Calculated properties

Formula & Space group & Method & Remark & Result \\
\hline
Cs2HfCl6 & Fm-3m & r²SCAN+rVV10 & - & ε$_{p}$ of occupied Cs states -5.67 eV; p-band separation ΔE = E$_{bottom}$(Cl p) − E$_{top}$(Cs p) 2.72 eV \\
CsZr$_{2}$N$_{3}$ & I4/mmm, no. 139 & DFT (r2SCAN) & - & net magnetization 0.00 μ_B/atom \\
TlAsTe$_{2}$ & R$\bar{3}$m, no. 166 & DFT (r2SCAN) & - & clamped-ion dielectric permittivity ε(∞) 31.44; frequency of the lowest-lying optic mode at the zone centre 22 1/cm \\
FeC$_{7}$Br$_{2}$ & P2/m, no. 10 & r²SCAN+rVV10 & the magnetic order is undecided & net magnetization 0.40 μ_B/atom \\
K$_{3}$CrTe$_{3}$ & P6$_{3}$/mcm, no. 193 & DFT (r2SCAN) & - & mass per unit volume 3.35 g cm⁻³; E$_{hull}$ (compound itself excluded from the hull) 112 meV per atom; cohesive energy 2.72 eV/atom \\
KAgCd4As2 & R-3m & DFT-PBE & - & computed energy band gap 0.00 eV \\
SnPtSSe$_{3}$ & P3m1, no. 156 & optB88-vdW & - & DOS near E$_{F}$ (about ±0.4 eV) 0.192 states/eV per atom \\
Zr5As3 & P63/mcm & DFT (r2SCAN) & - & average volume per atom 19.5 Å³/atom \\